We ran r2SCAN on Be₂BrF₃ (C2, No. 5) and found that its effective mass of the large electron polaron is 0.750 m_e, its Fröhlich electron–LO-phonon coupling constant α for the conduction band is 1.99, its Eb of the large electron polaron is 166.1 meV, its Fröhlich coupling constant for holes is 6.47, its average LO phonon energy is 81 meV and its high-frequency dielectric constant ε∞ used in the polaron model is 2.14.

We ran r2SCAN+rVV10, with polar phonons by Feynman's polaron on LiSrP (P6₃/mmc, No. 194) and found that its effective mass of the large electron polaron is 0.589 m_e and its hole large-polaron effective mass is 0.651 m_e.

We ran r2SCAN+rVV10, with polar phonons by Feynman's polaron on Ca₂MgP₂ (Cmc2₁, No. 36) and found that its effective mass of the large electron polaron is 0.455 m_e.

When NaBaP (P-62m) is calculated with r2SCAN+rVV10, with polar phonons by Feynman's polaron, the effective mass of the large electron polaron is 0.473 m_e and the hole large-polaron effective mass is 0.477 m_e.

We ran r2SCAN, with polar phonons by Feynman's polaron on LuBi₂O₄I (P4/mmm, No. 123) and found that its effective mass of the large electron polaron is 0.287 m_e.

When Y2Se2S (Cmcm) is calculated with r2SCAN+rVV10, with polar phonons by Feynman's polaron, the effective mass of the large electron polaron is 0.717 m_e and the hole large-polaron effective mass is 0.669 m_e.

We ran r2SCAN, with polar phonons by Feynman's polaron on Na₂CdS₂ (P3̄m1, No. 164) and found that its effective mass of the large electron polaron is 0.288 m_e.

We ran r2SCAN+rVV10, with polar phonons by Feynman's polaron on hexagonal LiI and found that its effective mass of the large electron polaron is 0.435 m_e and its hole large-polaron effective mass is 2.887 m_e.